CaLa3In12 (space group P4/mmm); r2SCAN; principal component of the electric field gradient at the calcium site -0.15 ×10²¹ V/m²; quadrupole asymmetry parameter for calcium 0.00; absolute value of the nuclear quadrupole coupling constant of calcium 0.152 MHz; Ca NQR frequency ν_NQR (highest line) 0.033 MHz
La₆NiGe₂S₁₄ (space group P3); r2SCAN; principal component of the electric field gradient at the nickel site 0.65 ×10²¹ V/m²; quadrupole asymmetry parameter for nickel 0.00; absolute value of the nuclear quadrupole coupling constant of nickel 2.55 MHz; Ni NQR frequency ν_NQR (highest line) 1.28 MHz
Hf2AlSn3 (space group Amm2); r2SCAN; principal component of the electric field gradient at the aluminum site -1.60 ×10²¹ V/m²; quadrupole asymmetry parameter for aluminum 0.09; absolute value of the nuclear quadrupole coupling constant of aluminum 5.67 MHz; Al NQR frequency ν_NQR (highest line) 1.70 MHz
Ag₂Mn₃O₈ (space group C2/m); r2SCAN+U; principal component of the electric field gradient at the silver site 4.22 ×10²¹ V/m²; quadrupole asymmetry parameter for silver 0.61